Simulation summary

crystal, space group, method, volume of the conventional unit cell [Å³], number of formula units Z
ZrGa2, I41/amd, BEEF-vdW, 437.3, 8